Q: What does r2SCAN give for SrSc2O4 in Fd-3m (at 600 K)?
A: The phononic part of the thermal conductivity is 4.0 W/(m·K), the κL (isotopically pure) is 4.0 W/(m·K), the lattice contribution to the thermal conductivity with 100 nm grains is 3.3 W/(m·K), the thermal diffusivity of the lattice is 1.4 mm²/s, the constant-volume heat capacity is 2.75 MJ/(m³ K) and the heat-capacity-weighted anharmonic phonon linewidth as a percentage of frequency is 6.9.

Q: What does r2SCAN give for Mn16SnGe in C2/m (ε_[010] = +3.6%, uniaxial)?
A: The volume is 11.3 Å3/atom.

Task: estimate the r2SCAN with HSE06 band edges result for the point defect Cu(Be) in LiBeN in P21/c.
Answer: ZPL energy for hole capture by the -1 charge state 2.14 eV, relaxation energy E_rel (hole capture, initial charge -1) 0.69 eV, mean energy of the phonons coupled to hole capture by a centre of charge -1 81 meV, lower-bound Huang-Rhys factor for capture of a hole by the defect with charge -1 8.6, ΔEb (classical, nonradiative hole capture, q = -1) 0.76 eV and PL peak position for radiative hole capture by the -1 charge state 1.45 eV

Task: estimate the r2SCAN result for a randomly substituted solid solution of ScxV1−xNi2Sn (x = 0.5) in Fm-3m.
Answer: energy of mixing -18.4 meV atom⁻¹, symmetric Margules parameter W -0.295 eV per shared site, net spin moment ms 0.00 Bohr magnetons per atom, density ρ 8.25 g cm⁻³ and unit-cell volume increase over the Vegard value 0.1 %

Task: estimate the r2SCAN result for NaLa2TlSe4 in P2/m.
Answer: calculated Eg 1.79 eV

Task: estimate the r2SCAN+rVV10 with HSE06 band edges result for the point defect V(Cl) in antifluorite potassium hexachloroplatinate in Fm-3m (Δμ from equilibrium with the host's decomposition products).
Answer: E_form (EF at midgap) 0.82 eV

Task: estimate the r2SCAN result for Y3Ni2Ge4 in C2/m.
Answer: density of states at the Fermi energy 0.38 per eV per atom

Q: What does WC give for Al2B4N3P3 in C222?
A: The calculated Eg is 0.37 eV.

Task: estimate the r2SCAN+rVV10 result for AuIn3Te5 in P1.
Answer: density ρ 6.38 g cm⁻³, energy relative to competing phases 5 meV atom⁻¹ and E_coh 3.05 eV per atom

Q: What does r2SCAN give for Sr2Ni2In in Immm?
A: The Vzz at the Sr nucleus is -5.98 ×10²¹ V/m², the electric field gradient asymmetry η at the strontium nucleus is 0.85, the absolute value of eQV_zz/h at the strontium nucleus is 44.1 MHz, the highest-frequency Sr NQR line is 6.90 MHz, the Vzz at the Ni nucleus is -0.71 ×10²¹ V/m² and the electric field gradient asymmetry η at the nickel nucleus is 0.53.

Task: estimate the PBEsol+DMFT result for Au5NiAs in P4/mmm.
Answer: maximum dynamically screened moment of a d shell in the paramagnetic state 0.643 μB and largest instantaneous d-electron local moment 1.008 μB

Q: What does r2SCAN give for SrNi2In in R3m?
A: The density of states at the Fermi energy is 0.58 per eV per atom.